* tetragonal B<sub>2</sub>Al<sub>3</sub>As<sub>5</sub> [I-4m2, no. 119]: r2SCAN meta-GGA lowest zone-centre optic mode frequency (negative when imaginary) 75.85 cm^-1
* triclinic In<sub>2</sub>Si<sub>2</sub>S<sub>3</sub>O<sub>3</sub> [P1, no. 1]: GGA-PBEsol lowest zone-centre optic mode frequency (negative when imaginary) 58.58 cm^-1
* trigonal Hf<sub>2</sub>W<sub>3</sub>VC<sub>6</sub> [P3m1, no. 156]: PET-OMAD-S (machine-learned potential) lowest zone-centre optic mode frequency (negative when imaginary) 65.57 cm^-1
* trigonal YCuSSe [P3m1, no. 156]: r2SCAN meta-GGA lowest zone-centre optic mode frequency (negative when imaginary) 83.03 cm^-1, mean phonon thermal conductivity κ<sub>ph</sub> at a temperature of 300 K 3.502 W/m-K, in-plane (⊥ c) lattice thermal conductivity at 300 K 3.844 W/m-K, lattice thermal conductivity κ<sub>L</sub> along c at 300 K 2.820 W/m-K, isotopically pure lattice thermal conductivity κ<sub>pure</sub> at 300 K, averaged over x, y and z 3.517 W/m-K
* hexagonal TlAlO<sub>2</sub> [P6<sub>3</sub>/mmc, no. 194]: PET-OMAD-S (machine-learned potential) lowest zone-centre optic mode frequency (negative when imaginary) -50.52 cm^-1
* BaGe2F6 [Immm]: r2SCAN meta-GGA lowest zone-centre optic mode frequency (negative when imaginary) -117.2 cm^-1, direction-averaged optical dielectric constant 2.803, directionally averaged long-wavelength refractive index 1.674
* tetragonal Ta<sub>2</sub>AgCu [P4mm, no. 99]: GGA-PBEsol lowest zone-centre optic mode frequency (negative when imaginary) 118.1 cm^-1
* trigonal Pt<sub>5</sub>Se<sub>6</sub>Te<sub>4</sub> [P3m1, no. 156], +0.75% uniaxial strain along [11-20]: r2SCAN+D3(BJ) lowest zone-centre optic mode frequency (negative when imaginary) 21.96 cm^-1
* Cu3Au-type Pt<sub>3</sub>Sn, -0.5% biaxial strain in the (111) plane: HISS+SOC lowest zone-centre optic mode frequency (negative when imaginary) 98.50 cm^-1
* tetragonal ZrNbMo<sub>2</sub>Ge<sub>2</sub> [P4mm, no. 99]: HSE06 hybrid DFT lowest zone-centre optic mode frequency (negative when imaginary) 109.0 cm^-1
* cubic HfOsCoGa [F-43m, no. 216], on the lattice of HfFeCoGa: HSE06 hybrid DFT lowest zone-centre optic mode frequency (negative when imaginary) 218.3 cm^-1
* Al3GaS4Se2 [Cm]: r2SCAN meta-GGA lowest zone-centre optic mode frequency (negative when imaginary) 61.68 cm^-1